DFT results

* Co1 Cu2 Ni1 (P-6m2): DFT-r2SCAN unit cell volume (Z = 1) 44.28 Å³
* Ba2CoGa (R3m): DFT-r2SCAN cell volume V (hexagonal axes) 427.1 Å³, number of formula units Z 3
* Mn2IrB2 (Cmmm): r2SCAN+rVV10 conventional cell volume (Z = 2) 99.78 Å³, volume per atom 9.978 Å³
* K2NaTe2I (P63/mmc): r2SCAN+rVV10 volume of the conventional unit cell (Z = 2) 471.5 Å³
* Ag2 Au5 Ba12 (C2/m): DFT-r2SCAN unit-cell volume 1733 Å³, number of atoms in the cell 38
* mercury titanate (HgTiO3) (R-3): DFT-PBEsol cell volume V (hexagonal axes, Z = 6) 366.7 Å³
* Cu3 Ni1 (Pmmm): DFT (LDA) cell volume V 42.56 Å³, number of formula units Z 1
* HgPb2 (I4/mcm): DFT-PBE unit cell volume (12 atoms) 359.4 Å³, volume per atom 29.95 Å³
* Ba2HgS5 (Pnma): vdW-DF2 conventional cell volume (Z = 4) 968.6 Å³
* HfN (F-43m): PET-OMAD-S (machine-learned potential) unit cell volume 115.0 Å³, number of atoms in the cell 8
* CdZn5Te6 (P-4m2): AM05 unit cell volume (Z = 1) 362.7 Å³, volume per atom 30.23 Å³
* Co2 Nb1 Ru1 (P4/mmm): SCAN+rVV10 unit-cell volume 50.00 Å³, number of formula units Z 1, volume per atom 12.50 Å³
* V4O7(OH) (Pm): DFT-r2SCAN unit cell volume 120.2 Å³, number of atoms in the cell 13, volume per atom 9.250 Å³
* As2 Cd1 Mg1 O2 Y2 (P-4m2): DFT-HSE06 volume of the unit cell 149.0 Å³, number of formula units Z 1
* C1 Mn2 P1 Sc1 (Cmcm): DFT-r2SCAN unit cell volume 252.8 Å³, number of atoms in the cell 20
* chalcopyrite MgSiAs2 (I-42d): r2SCAN+rVV10 unit cell volume (16 atoms) 371.0 Å³, volume per atom 23.19 Å³
* Bi1 Nb1 Ti6 (Amm2): vdW-DF2 volume of the unit cell (Z = 2) 309.9 Å³
* Cu1 Ga1 Mn1 (P63/mmc): DFT-r2SCAN conventional cell volume 82.56 Å³, number of atoms in the cell 6
* Pt3 S2 Se4 (P-3m1): PBE+D3(BJ) unit cell volume 170.4 Å³, number of formula units Z 1
* Lu6Ge4O17 (P2/c): DFT-r2SCAN volume of the unit cell (Z = 2) 732.2 Å³
* F6 K1 Mn2 (Cm): r2SCAN+U unit cell volume 600.8 Å³, number of formula units Z 4, volume per atom 16.69 Å³
* H1 Na1 O5 Zr2 (Cm): PBE+D3(BJ) conventional cell volume (Z = 2) 231.6 Å³
* As4 Hf2 Ni2 Pd2 Ti1 (Pm): DFT-r2SCAN unit cell volume 181.3 Å³, number of atoms in the cell 11
* Hg2 S1 Se1 (P-4m2): PET-MAD-S 1.6 (machine-learned potential) unit cell volume 111.7 Å³, number of formula units Z 1
* CaSe2 (Pnnm): DFT-r2SCAN unit cell volume 174.9 Å³, number of atoms in the cell 6, volume per atom 29.16 Å³
* Cu3 In1 S4 Sr1 (Ama2): DFT-PBEsol volume of the conventional unit cell (Z = 4) 707.6 Å³
* Hf2Al (I4/mmm): HISS+SOC conventional cell volume (Z = 2) 120.7 Å³
* C2 Cs1 O4 Rb1 (Pnma): r2SCAN+rVV10 cell volume V 537.9 Å³, number of formula units Z 4
* Co2 Pb1 Sn3 (Fmm2): DFT-PBEsol unit cell volume (24 atoms) 440.3 Å³, volume per atom 18.34 Å³
* In6 Pt1 (P4/mmm): SevenNet-0 (machine-learned potential) unit cell volume 180.1 Å³, number of formula units Z 1
* tantalum monocarbide (TaC) (P3m1): PET-OMAD-S (machine-learned potential) unit cell volume (Z = 5) 137.6 Å³
* zincblende aluminium phosphide (F-43m): DFT-PBEsol unit cell volume 163.5 Å³, number of formula units Z 4, volume per atom 20.43 Å³